Computed values

When SrLiCu2 (R-3m) is calculated with r2SCAN, the phonon-limited resistivity at 300 K is 11.7 μΩ cm.